Sc5GeTe5 (C2/m)
functional: r²SCAN+rVV10
G: 40 GPa
Young's modulus E: 99 GPa